r2SCAN run on MgTi2Sn [P4/mmm] finished: DOS near EF (about ±0.2 eV) = 0.901 states/eV per atom, avg. Fermi velocity vF = 3.287 10⁵ m/s, Voigt–Reuss–Hill shear modulus = 58.28 GPa, E_Hill = 145.7 GPa, stiffness matrix element C11 = 143.0 GPa, stiffness matrix element C12 = 73.04 GPa
r2SCAN run on YCr4Al8 [I4/mmm] finished: yttrium electric field gradient (Vzz) = 4.84 ×10²¹ V/m², Y quadrupolar asymmetry parameter ηQ = 0.00, chromium electric field gradient (Vzz) = -3.18 ×10²¹ V/m², Cr quadrupolar asymmetry parameter ηQ = 0.22, magnitude of the Cr quadrupole coupling constant = 11.5 MHz, highest zero-field quadrupole resonance frequency of the Cr nuclei = 5.81 MHz